nickel titanium oxide (Ni15Ti4O24) in #164 | r²SCAN+U | VB effective density of states at 300 K 1.2e+20 cm^-3 | splitting between the top valence band and the next same-spin band 0.00 eV | absolute energy difference between the majority- and minority-spin VBMs 0.27 eV
lithium nickel oxide (Li5Ni7O12) in #5 | r²SCAN+U | VB effective density of states at 300 K 1e+20 cm^-3 | splitting between the top valence band and the next same-spin band 0.28 eV | absolute energy difference between the majority- and minority-spin VBMs 0.13 eV
sodium cobalt neptunium oxide (NaCoNp2O8) in #65 | r²SCAN | VB effective density of states at 300 K 1e+21 cm^-3 | splitting between the top valence band and the next same-spin band 0.05 eV | absolute energy difference between the majority- and minority-spin VBMs 0.40 eV
cesium plutonium oxide (Cs2Pu2O7) in #12 | r²SCAN | VB effective density of states at 300 K 8.5e+19 cm^-3 | splitting between the top valence band and the next same-spin band 0.55 eV | absolute energy difference between the majority- and minority-spin VBMs 0.68 eV